Simulation summary

Compound	Symmetry	Theory	Result
Ge2Ga2Te5	P-3m1	vdW-DF-C09	unit cell volume (9 atoms) 241.3 Å³; volume per atom 26.81 Å³
Ga2 Pt1 Te7 V2	P3m1	r2SCAN+D4	unit cell volume 324.4 Å³; number of formula units Z 1
As3 In7 P1 Sb3	Imm2	PET-OMAD-S (machine-learned potential)	unit cell volume (Z = 2) 851.6 Å³
Ca1 Cl6 Ra2	P-62m	r2SCAN+rVV10	unit cell volume (Z = 1) 248.6 Å³
Cu1 Rh3 Ta1 W1	R3m	MACE-MPA-0 (machine-learned potential)	unit cell volume (hexagonal axes, Z = 3) 266.8 Å³
Lu1 P2 Pt4	P4₂/mnm	PBEsol	unit cell volume 221.0 Å³; number of atoms in the cell 14; volume per atom 15.79 Å³
ZrNbAl4	F-43m	HSE06	unit cell volume (Z = 4) 397.2 Å³
La6 Nb4 O24 Sr5	I4₁/a	HSE06	unit cell volume (156 atoms) 2223 Å³
In4 S3 Te1	P2₁	PET-MAD-S 1.6 (machine-learned potential)	unit cell volume 433.6 Å³; number of formula units Z 2
ordered In₀.₅Al₀.₅P₀.₂₅As₀.₇₅	P3m1	PBEsol	unit cell volume 198.1 Å³; number of atoms in the cell 8
VCl3	R-3	LAK	unit cell volume (hexagonal axes, 24 atoms) 559.2 Å³
Au3 Ru1	Cmmm	BEEF-vdW	unit cell volume 138.8 Å³; number of atoms in the cell 8
Au2 Ca1 Mg2 Zn2	R-3m	r²SCAN	unit cell volume (hexagonal axes) 426.7 Å³; number of formula units Z 3; volume per atom 20.32 Å³
Cu1 F9 Rb7	P4/mmm	r²SCAN	unit cell volume (Z = 1) 343.2 Å³
Ho1 O12 P4 Rb1	P2₁/c	r²SCAN	unit cell volume (72 atoms) 954.0 Å³; volume per atom 13.25 Å³
KBaNiIrO6	C2/m	r²SCAN	unit cell volume (40 atoms) 536.8 Å³; volume per atom 13.42 Å³